We ran r2SCAN on orthorhombic FeCo<sub>2</sub>Sn<sub>3</sub> (Pmma, no. 51) and found that its sizes of spin moments (with spin-orbit coupling, Fe) is 2.66 μB.
When GaCrTaO6 (P42nm) is calculated with r2SCAN, the sizes of spin moments (with spin-orbit coupling, Cr) is 1.72 μB and the net spin moment (with spin-orbit coupling) is 2.00 μB per formula unit.